Simulation summary

| Compound | Space group | Method | Result |
|---|---|---|---|
| LiYSTe | R-3m, no. 166 | PET-OMat-S (machine-learned potential) | unit cell volume (hexagonal axes, Z = 6) 604.4 Å³ |
| orthorhombic VCuLiO₄ | - | r2SCAN | cell volume 283.6 Å³; number of formula units Z 4 |
| Rb₂SeO₂F₄ | I4/mmm, no. 139 | PBEsol | unit cell volume (18 atoms) 315.3 Å³ |
| NbTaCN | P-3m1, no. 164 | PET-MAD-S 1.6 (machine-learned potential) | unit-cell volume (8 atoms) 90.69 Å³ |
| Cd2STe | P3m1 | r2SCAN | unit cell volume 120.8 Å³; number of formula units Z 1 |
| W₄Ta₂HfN₇ | C2/m, no. 12 | SevenNet-0 (machine-learned potential) | unit cell volume (Z = 2) 298.4 Å³ |
| Al₁₂Si | Im-3, no. 204 | r2SCAN | cell volume 430.8 Å³; number of formula units Z 2 |
| BaCaTe4 | P4/nbm | r²SCAN+rVV10 | unit-cell volume 415.2 Å³; number of atoms in the cell 12 |